Computed values

tetragonal NpSrKO4 (I4mm) | hybrid DFT (HSE06) | calculated smallest direct band-gap energy Eg,dir 3.25 eV
trigonal SnInRbBr6 (P312) | r²SCAN+rVV10 | calculated smallest direct band-gap energy Eg,dir 2.57 eV | calculated band gap including spin-orbit coupling 2.17 eV
orthorhombic Ce3NS3 (Pnma) | hybrid DFT (HSE06) | calculated smallest direct band-gap energy Eg,dir 1.32 eV
monoclinic Sc2ErLi3Se6 (C2/m) | hybrid DFT (HSE06) (remark: 4f levels left out) | calculated smallest direct band-gap energy Eg,dir 2.77 eV